DFT results

NiGe₂ (nickel digermanide) in Fm3̄m, No. 225 was studied in PBEsol+DMFT, where its electronic heat capacity coefficient γ equals 2.784 mJ/(mol K²).
LuPdSi in Fdd2 was studied in PBEsol+DMFT, where its electronic heat capacity coefficient γ equals 3.891 mJ/(mol K²).
Within PBEsol+DMFT, the Co₂Ni₃Cu₂(100) surface in I4mm, No. 107 (4.9 Å thick film) is found to have an electronic heat capacity coefficient γ of 178.36 mJ/(mol K²).
Within PBEsol+DMFT, LaCoPtSi₂ in P4/nmm, No. 129 (with the lattice vectors of LaIrPtSi₂) is found to have an electronic heat capacity coefficient γ of 13.755 mJ/(mol K²).
PtCo₂ in Fd3̄m, No. 227 was studied in PBEsol+DMFT, where its electronic heat capacity coefficient γ equals 57.45 mJ/(mol K²).
CaCo₂Si₂ in I4/mmm, No. 139 (with the lattice vectors of CaAg₂Si₂) was studied in PBEsol+DMFT, where its electronic heat capacity coefficient γ equals 20.525 mJ/(mol K²).
Within PBEsol+DMFT, CaRhCl6 in R-3 (+3.38% shear strain between [0001] and [11-20]) is found to have an electronic heat capacity coefficient γ of 30.496 mJ/(mol K²).
LaNiZnAl in R3m was studied in PBEsol+DMFT, where its electronic heat capacity coefficient γ equals 10.360 mJ/(mol K²).
Within PBEsol+DMFT, TaNbSnTe₆ in Cm, No. 8 is found to have an electronic heat capacity coefficient γ of 8.514 mJ/(mol K²).
Within PBEsol+DMFT, Ir₅Co in Pm, No. 6 is found to have an electronic heat capacity coefficient γ of 26.778 mJ/(mol K²).
Within PBEsol+DMFT, ZrMoS₃Te in P3m1, No. 156 is found to have an electronic heat capacity coefficient γ of 5.304 mJ/(mol K²).
Within PBEsol+DMFT, the VCr₅(010) surface in Cmmm, No. 65 (12.0 Å thick film) is found to have an electronic heat capacity coefficient γ of 15.246 mJ/(mol K²).
Within PBEsol+DMFT, Sr2TaTiNi2As4 in C222 is found to have an electronic heat capacity coefficient γ of 16.52 mJ/(mol K²).
LuTiSi in P4/nmm, No. 129 was studied in PBEsol+DMFT, where its electronic heat capacity coefficient γ equals 6.615 mJ/(mol K²).
Within PBEsol+DMFT, VCu₃ in Fm3̄m, No. 225 is found to have an electronic heat capacity coefficient γ of 11.164 mJ/(mol K²).
ZrFeRhGa in F-43m was studied in PBEsol+DMFT, where its electronic heat capacity coefficient γ equals 1.624 mJ/(mol K²).